* NbRu5Ge4 (P4/mmm): HSE06 volume of the conventional unit cell 138.0 Å³, number of formula units Z 1
* GaSe (I4/mmm): PET-OMat-S (machine-learned potential) volume of the conventional unit cell 169.0 Å³, number of formula units Z 4
* orthorhombic Pd₃Rh₃Ta₂ (Pmmm): r²SCAN volume of the conventional unit cell 118.3 Å³, number of formula units Z 1
* fluorite CdF2 (Fm-3m): PBE volume of the conventional unit cell 165.4 Å³, number of formula units Z 4